formula, symmetry, system, functional, result
Rh9RuTi2, P4/mmm, -, r2SCAN, permittivity at 633 nm (ε1) -13; permittivity at 633 nm (ε2) 46
AgCuZnSiTe4, I-4, holes, HSE06 + spin-orbit coupling, Seebeck coefficient at 300 K (doping 1e+18 per cm³) 358 μV/K; Seebeck coefficient at 300 K (doping 1e+19 per cm³) 193 μV/K; Seebeck coefficient at 300 K (doping 1e+20 per cm³) 97 μV/K; Seebeck coefficient at 300 K (doping 1e+21 per cm³) 32 μV/K
WBO4, I4_1/a, -, r²SCAN+U, largest atomic moment 0.53 μB; magnetisation 0.00 T; lead of parallel spins over the best other order -7 meV per magnetic atom
Ga4SrTe7, Pmn2_1, -, HSE06, computed least direct gap 1.87 eV; computed band gap with spin-orbit coupling 1.64 eV; computed least direct gap with spin-orbit coupling 1.65 eV
BiFeSc4, C2/c, -, r2SCAN, log moment slope with log volume 0.22; hydrostatic bulk modulus 58.1 GPa
Zr3VSe5Te3, P3m1, -, r²SCAN+rVV10, formation energy -1.19 eV/atom
CoNb14B30, P6/mmm, (0001) surface plane, r2SCAN, work function 3.30 eV
PtNiBa2, R3m, -, r²SCAN + spin-orbit coupling, "orbital moments (spins along a, Ni) 0.012 μB"